Calculated properties

| Formula | Symmetry | Method | Remark | Result |
|---|---|---|---|---|
| TaCoB4 | P6/mmm, no. 191 | r²SCAN | - | unit cell volume (Z = 1) 48.54 Å³ |
| Cr2NiIn | P4mm | r²SCAN | - | cell volume 58.72 Å³; number of atoms in the cell 4 |
| cubic Laves phase LuAl2 | - | SCAN | - | volume of the conventional unit cell 453.6 Å³; number of atoms in the cell 24 |
| (NH4)6Sb4(SO4)3F12 | P3, no. 143 | r2SCAN+D3 | - | cell volume V (183 atoms) 1832 Å³ |
| chalcopyrite AgInTe2 | - | HSE | - | unit cell volume 547.0 Å³; number of formula units Z 4 |
| TbWB4 | Pbam, no. 55 | r²SCAN | - | unit cell volume (24 atoms) 255.4 Å³; volume per atom 10.64 Å³ |
| V3Se3S | Cm | MACE-MPA-0 (machine-learned potential) | doubtful: it relaxed to a cell whose proportions differ from the given one's by over 8% | conventional cell volume 246.9 Å³; number of formula units Z 2; volume per atom 17.64 Å³ |
| Rb2KCu3P2 | R-3m, no. 166 | GGA-PBEsol | - | volume of the unit cell (hexagonal axes) 584.4 Å³; number of formula units Z 3; volume per atom 24.35 Å³ |
| Tl6AlGaPtO8 | F-43m | r²SCAN | - | cell volume (Z = 4) 1091 Å³ |
| Ruddlesden–Popper NaPrTiO4 | - | GGA-PBEsol | - | conventional cell volume (14 atoms) 177.7 Å³ |
| Cs2Te | P42/mnm, no. 136 | GGA-PBE | - | cell volume (6 atoms) 443.8 Å³ |
| Cu2MgTe2 | P-3m1 | r²SCAN | - | cell volume 109.1 Å³; number of atoms in the cell 5 |